Simulation summary

When KAlSe2O8 (C2/m) is calculated with DFT-r2SCAN (remark: without LO-TO splitting), the highest-frequency Γ mode without LO–TO splitting is 985 cm⁻¹.
When the 121Sb Mössbauer spectrum of Ba2Rh4BiSb3 (P-4m2) is calculated with DFT-r2SCAN, the mean isomer shift δ with respect to InSb is 1.15 mm/s.
We ran DFT-HSE06 on Mg(IO3)2 (P2_1, No. 4) and found that its theoretical minimum direct energy gap is 5.17 eV, its theoretical band gap including spin-orbit coupling is 5.10 eV, its calculated density is 4.48 g/cm^3 and its E_compound − E_competing phases is -120 meV atom⁻¹.
When K3V2MoO8 (P-3m1) is calculated with r2SCAN+U, the spacing between the uppermost valence band and the next one of like spin is 0.11 eV.
When Nb12IrGa3 (Pmmm, No. 47) is calculated with DFT-r2SCAN, the mean Nb Bader volume is 16.5 Å^3, the mean Ir Bader volume is 23.1 Å^3 and the mean Ga Bader volume is 17.8 Å^3.
We ran r2SCAN+rVV10 on NaAgTeSe3 (P2_1/m, No. 11) and found that its ΔH_f is -0.35 eV atom⁻¹.
When AgCu2Al3 (P-3m1, No. 164) is calculated with PET-MAD-S 1.6 (machine-learned potential) (remark: without LO-TO splitting), the highest-frequency Γ mode without LO–TO splitting is 301 cm⁻¹.
We ran PET-OMat-S (machine-learned potential) on BaCaMn4Bi4 (Pm) (remark: not the ground state) and found that its volume is 26.9 Å3/atom.
When Ba4GaSi3 (Pmm2, No. 25) is calculated with DFT-r2SCAN, the bulk modulus is 31 GPa.
We ran DFT-HSE06 on Li3NbO4 (I4/mmm, No. 139) (-1.5% biaxial strain parallel to (110)) and found that its theoretical E_gap is 2.61 eV.
When Hf2Si (I4/mcm, No. 140) (300 K) is calculated with DFT-r2SCAN, the median MFP of heat-carrying phonons is 220 nm, the median group speed of heat-conducting phonon modes is 2.2 km/s and the median lifetime of the phonons responsible for heat conduction is 110 ps.
We ran DFT-HSE06 on aluminum at the magnesium position in MgZn2O3 (Imm2, No. 44) and found that its (1+/0) defect level above the top of the valence band is 3.14 eV and its donor ionization energy (1+/0) is 0.06 eV.
We ran r2SCAN+rVV10 on Sr3Se2S (P-3m1, No. 164) (600 K) and found that its 50% thermal conductivity accumulation frequency is 68 cm⁻¹ and its 90% thermal conductivity accumulation frequency is 115 cm⁻¹.
We ran DFT-r2SCAN on AgTeSe2 (I4mm) and found that its 450 nm reflectance is 74 %, its 550 nm reflectance is 72 %, its 633 nm reflectance is 72 % and its 650 nm reflectance is 74 %.
We ran MACE-MPA-0 (machine-learned potential) on tellurium at the copper position (site 2 of 2) in Cu3PSe4 (Pmn2_1, No. 31) (substituted fraction x = 1/12) and found that its ΔE_sub is 1.57 eV.
When Ce3Au3Bi4 (I-43d, No. 220) is calculated with r2SCAN+rVV10, the m_e* (DOS) is 1.0 m0, the CB effective density of states at 300 K is 2.5e+19 per cm³, the energy offset of the next same-spin conduction band is 0.00 eV, the hole effective mass m_p* is 4.7 m0, the m*_DOS,h is 8.3 m0 and the valence band effective density of states N_v at 300 K is 6.1e+20 per cm³.